Computed values

PbSe2 in Fd-3m
functional: PET-OMat-S (machine-learned potential)
Γ-point frequency of the computational cell's topmost phonon branch: 156.6 cm⁻¹

VSrCsI6 in C2
functional: HSE
theoretical electronic band gap: 2.09 eV